DFT (LDA) run on cubic perovskite LaScO₃ finished: unit cell volume (5 atoms) = 63.75 Å³
DFT-r2SCAN run on double perovskite Ba₂InNbO₆ finished: unit cell volume (40 atoms) = 573.6 Å³
MACE-MPA-0 (machine-learned potential) run on orthorhombic ScHfNO₂ (I2₁2₁2₁, no. 24) finished: unit cell volume (Z = 4) = 248.0 Å³
r²SCAN+D3(BJ) run on monoclinic Ge₂SSe₃ (Cm, no. 8) finished: conventional cell volume = 342.2 Å³, number of atoms in the cell = 12
GFN1-xTB (tight binding) run on rhombohedral Pb₄HgSe₅ (R3̄m, no. 166) finished: unit cell volume (hexagonal axes) = 761.4 Å³, number of atoms in the cell = 30
r²SCAN+rVV10 run on tetragonal SrSbH (P4/nmm, no. 129) finished: cell volume V (6 atoms) = 152.3 Å³
DFT-PBEsol run on Ga4AlAsSb4 (Cm) finished: unit cell volume = 551.2 Å³, number of atoms in the cell = 20
DFT-r2SCAN run on VFe3 (I4/mmm) (remark: doubtful) finished: unit cell volume = 97.45 Å³, number of atoms in the cell = 8, volume per atom = 12.18 Å³
r²SCAN+rVV10 run on orthorhombic PbO (Pnma, no. 62) finished: unit cell volume (Z = 4) = 150.2 Å³
r²SCAN+U run on triclinic NiSeO₂ (P1, no. 1) finished: cell volume = 117.7 Å³, number of formula units Z = 2, volume per atom = 14.71 Å³
PET-MAD-S 1.6+D3(BJ) (machine-learned potential) run on trigonal HfTi₃Sn₂C₆ (P3m1, no. 156) finished: unit cell volume (12 atoms) = 172.2 Å³, volume per atom = 14.35 Å³
PET-OMat-S (machine-learned potential) run on monoclinic CsVTe₂ (C2/c, no. 15) finished: unit cell volume = 670.2 Å³, number of formula units Z = 4
DFT-r2SCAN run on orthorhombic HfFeSi (Pnma, no. 62) finished: unit cell volume (Z = 4) = 178.8 Å³
DFT-PBEsol run on tetragonal SrHfPd₂ (P4/mmm, no. 123) finished: cell volume V = 84.51 Å³, number of formula units Z = 1, volume per atom = 21.13 Å³
r²SCAN+U run on monoclinic K₂VF₆ (C2/m, no. 12) finished: cell volume V (Z = 2) = 255.1 Å³
DFT-r2SCAN run on tetragonal Cu₂Mn₂OTe₂ (I4/mmm, no. 139) finished: unit cell volume (14 atoms) = 256.6 Å³